Simulation summary

When the Y-Rh-Sn compound Y4RhSn8 (space group Pmm2, orthorhombic) is calculated with r²SCAN, the elastic constant (C11) is 125 GPa, the elastic constant (C12) is 48.2 GPa, the elastic constant (C13) is 43.6 GPa, the elastic constant (C22) is 113 GPa, the elastic constant (C23) is 48.6 GPa and the elastic constant (C33) is 93.5 GPa.
When NaMnVCl6 (sodium manganese vanadium chloride) (space group P-31c, trigonal) is calculated with r2SCAN + spin-orbit coupling, the spin magnetisation is 0.38 T.
We ran r²SCAN on the Sc-Mg-Pd-Sn compound ScMgPd4Sn2 (space group R-3m, rhombohedral) and found that its bulk modulus is 130 GPa.
We ran PBEsol+DMFT on TiMoC2 (titanium molybdenum carbide) (space group R3m, rhombohedral) and found that its theoretical band gap is 0.00 eV.
We ran GGA-PBEsol on LaTaO4 (lanthanum tantalum oxide) (space group I4_1/a, tetragonal) (+3.6% biaxial strain in the (001) plane, other dimensions held) and found that its energy relative to the unstrained cell is 31.52 meV/atom and its mean in-plane stress, positive in tension is 9.119 GPa.
When the (1 0 0) spinel ZnIn2O4 surface (space group Fd-3m, cubic) is calculated with r²SCAN (remark: may be polar), the surface energy is 1.53 J/m².
When the Th-Cd compound ThCd3 (space group P6_3/mmc, hexagonal) is calculated with r²SCAN, the permittivity at 633 nm (ε1) is -7.4 and the permittivity at 633 nm (ε2) is 17.
When mobile electrons in Ba2Ta2O7 (barium tantalum oxide) (space group Imma, orthorhombic) is calculated with r2SCAN + spin-orbit coupling, the Seebeck coefficient at 600 K (doping 1e+18 per cm³) is -563 μV/K, the Seebeck coefficient at 600 K (doping 1e+19 per cm³) is -367 μV/K, the Seebeck coefficient at 600 K (doping 1e+20 per cm³) is -190 μV/K and the Seebeck coefficient at 600 K (doping 1e+21 per cm³) is -76 μV/K.
When C17H14BrFO2S (space group P-1, triclinic) is calculated with HSE06, the theoretical band gap is 4.25 eV.
We ran r²SCAN on SrMg2ZnSi (space group I4mm) and found that its shear modulus is 39.3 GPa, its Young's modulus is 92.9 GPa, its Poisson ratio is 0.18, its density is 3.30 g/cm³, its hydrostatic bulk modulus is 48.8 GPa and its universal anisotropy index is 0.02.
When La5Rh2O12 (space group C2/m) is calculated with r²SCAN, the mean electron effective mass is 34.00 electron masses.
When K2LaAcS4 (potassium lanthanum actinium sulfide) (space group P2/m, monoclinic) is calculated with HSE06, the theoretical band gap is 3.58 eV.
When Rb2KCeF6 (space group P21/c) is calculated with r2SCAN+U, the energy above hull is 24 meV/atom and the density is 3.68 g/cm³.
We ran r²SCAN on the V-Ni-Pt compound VNi2Pt (space group I4/mmm, tetragonal) and found that its Neel temperature is 136 K, its mean field temperature is 199 K, its Curie Weiss temperature is 69 K, its magnon bandwidth is 327 meV and its fastest magnon speed is 65 km/s.
We ran HISS on the (1 0 0) Ba2InO3Cl surface (space group P4/nmm, tetragonal) (6.3 Å film) and found that its theoretical band gap is 3.61 eV.
When the (11-20) B4P2AsSb surface (space group R3m, rhombohedral) (8.4 Å film) is calculated with r²SCAN, the surface energy is 1.36 J/m².
When holes in DyBi2O4Cl (space group P4/mmm) is calculated with HSE06, the highest power factor over relaxation time (300 K) is 10 ×10¹⁰ W/(m K² s), the highest power factor over relaxation time (600 K) is 32 ×10¹⁰ W/(m K² s) and the highest power factor over relaxation time (900 K) is 50 ×10¹⁰ W/(m K² s).
When the Sc-Co-Zn compound Sc2CoZn3 (space group R-3m, rhombohedral) is calculated with r²SCAN, the interband ε2 (0.5 eV) is 65, the interband ε2 (0.75 eV) is 33, the interband ε2 (1 eV) is 27, the interband ε2 (1.25 eV) is 25, the interband ε2 (1.5 eV) is 24 and the interband ε2 (2 eV) is 18.
When TaVO4 (tantalum vanadium oxide) (space group C2/m, monoclinic) (at 300 K) is calculated with r2SCAN+U, the frequency below which heat is carried (50%) is 67 cm-1 and the frequency below which heat is carried (90%) is 218 cm-1.
When Na2CeP2 (sodium cerium phosphide) (space group P-3m1, trigonal) is calculated with r²SCAN, the field gradient Vzz (Na) is 0.127 ×10²¹ V/m², the field gradient's asymmetry (Na) is 0.00, the quadrupole coupling size (Na) is 0.318 MHz, the highest NQR line (Na) is 0.159 MHz, the field gradient Vzz (Ce) is 9.25 ×10²¹ V/m² and the field gradient's asymmetry (Ce) is 0.00.
We ran r²SCAN on MgCdTe2 (magnesium cadmium telluride) (space group R3m, rhombohedral) and found that its band gap's slope at 300 K is -0.61 meV/K, its band gap's zero point shift is -73 meV, its band gap's shift at 300 K is -218 meV, its band gap's change from 0 to 300 K is -145 meV and its mean electronic permittivity is 6.10.
When Ca2MgO3 (calcium magnesium oxide) (space group P-3m1, trigonal) is calculated with r²SCAN, the strongest infrared line is 297 cm-1, the strongest infrared line's intensity is 2087 km/mol, the total infrared intensity is 4092 km/mol and the highest polar longitudinal frequency is 613 cm-1.
We ran r2SCAN+U+rVV10 on Li2Fe2Cl7 (lithium iron chloride) (space group C2/m, monoclinic) and found that its electron density of states mass is 5.5 m_e, its effective density of conduction states at 300 K is 3.2e+20 per cm³, its distance to the next conduction band of its spin is 1.04 eV, its hole mass is 6.1 m_e, its hole density of states mass is 7.5 m_e and its effective density of valence states at 300 K is 5.2e+20 per cm³.
We ran r²SCAN on chalcopyrite InGaP2 and found that its distance to the next valence band is 0.00 eV.